With DFT-HSE06, we obtain for LiTiPtTl (space group F-43m) a calculated band gap of 1.20 eV.

Calculations on TlHfS2Cl (space group P21/m) with HISS yield a calculated band gap of 2.58 eV.